DFT-r2SCAN run on Mg₃Rh₄Zr in R-3m finished: volume of the unit cell (hexagonal axes) = 371.2 Å³, number of atoms in the cell = 24
DFT-r2SCAN run on AlIrMn₂ in P4/mmm finished: volume of the unit cell = 55.60 Å³, number of formula units Z = 1, volume per atom = 13.90 Å³
PET-OMat-S (machine-learned potential) run on AsCa₈I₄P₂Sb in P-1 finished: unit cell volume = 507.9 Å³, number of atoms in the cell = 16, volume per atom = 31.74 Å³
DFT-HSE06 run on Ge₈TaV₂W in P-1 finished: unit cell volume = 178.6 Å³, number of formula units Z = 1, volume per atom = 14.89 Å³
DFT-r2SCAN run on Bi₄HfNi₄Zr₂ in I-42m finished: unit cell volume (Z = 2) = 468.8 Å³
DFT-r2SCAN run on Ba₂BiO₆Pb in C2/m finished: unit cell volume (Z = 2) = 324.4 Å³, volume per atom = 16.22 Å³
DFT-HSE06 run on Mg5BeNiSe8 in Immm finished: unit cell volume = 609.0 Å³, number of atoms in the cell = 30
DFT-r2SCAN run on IrLu₂O₅ in C2/m finished: conventional cell volume (32 atoms) = 406.4 Å³
r2SCAN+rVV10 run on AsBa₂Sb₃ in Pm finished: conventional cell volume = 203.6 Å³, number of formula units Z = 1, volume per atom = 33.94 Å³
DFT-HSE06 run on Zr3SnO8 in P-43m finished: unit cell volume (12 atoms) = 133.5 Å³, volume per atom = 11.12 Å³
r2SCAN+rVV10 run on C₄H₁₂Cl₃CuN₂ in C2/c finished: volume of the unit cell = 868.6 Å³, number of atoms in the cell = 88
SG4 run on InPY₂ in R-3m finished: unit cell volume (hexagonal axes) = 303.0 Å³, number of atoms in the cell = 12
PET-OMAD-S (machine-learned potential) run on InGaSbBi in R3m finished: cell volume V (hexagonal axes) = 1589 Å³, number of formula units Z = 12, volume per atom = 33.11 Å³
DFT-r2SCAN run on AsLaSc in P4/nmm finished: cell volume = 149.7 Å³, number of atoms in the cell = 6
DFT-r2SCAN run on Al₂LaPd₂ in P4/nmm finished: unit cell volume (10 atoms) = 197.2 Å³
optB86b-vdW run on Hf₃Te₂ in I4/mmm finished: unit cell volume (10 atoms) = 244.6 Å³, volume per atom = 24.46 Å³